Computed values

[DFT-r2SCAN] Ti6Ga2C [Fm-3m]: density of states within about 0.2 eV of the Fermi level = 1.016 states/eV per atom, spin polarisation near the Fermi level = -22.83 %, largest spin moment on one atom = 0.367 μB